Calculated properties

Mo3P5 (P-6m2) was studied in r2SCAN meta-GGA, where its volume of the unit cell equals 127.0 Å³ and its number of atoms in the cell equals 8.
vacancy-ordered double perovskite Cs<sub>2</sub>TiBr<sub>6</sub> was studied in TM, where its volume of the unit cell equals 1187 Å³ and its number of atoms in the cell equals 36.